Na2In2Mo9Se11 (C2/c) by HSE06 → calculated least direct gap 1.34 eV, density 6.12 g/cm³, energy above competing phases 7 meV/atom